Computed values

Q: What does DFT (r2SCAN) give for trigonal Sr<sub>9</sub>Sn<sub>3</sub>O<sub>2</sub> (P-3m1)?
A: The ΔE<sub>f</sub> is -1.3 eV per atom.

Task: estimate the DFT (r2SCAN) result for rhombohedral CuAsS<sub>2</sub> (R-3).
Answer: ΔE<sub>f</sub> -0.2 eV per atom